Ba2TaSnO6 in P4/mmm was studied in DFT-HSE06, where its near-Fermi-level density of states (DOS, window half-width ≈ 0.2 eV) equals 0.077 states/eV per atom.
Within AM05, Mo<sub>3</sub>Co<sub>3</sub>Ru<sub>2</sub> in Pmm2, orthorhombic (remark: doubtful) is found to have a near-Fermi-level density of states (DOS, window half-width ≈ 0.2 eV) of 1.278 states/eV per atom.